Q: What does PBEsol+DMFT give for ZrNi2Si2 (I4/mmm, #139) (biaxially strained by -2.25% in the (110) plane)?
A: The maximum long-time d-shell magnetic moment in the paramagnetic phase is 0.051 Bohr magnetons, the largest instantaneous d-electron local moment is 0.961 Bohr magnetons and the m*/m_band is 1.128.

Q: What does PBEsol+DMFT give for Co7Ru (I4/mmm, #139)?
A: The maximum long-time d-shell magnetic moment in the paramagnetic phase is 1.307 Bohr magnetons, the largest instantaneous d-electron local moment is 1.770 Bohr magnetons and the m*/m_band is 3.633.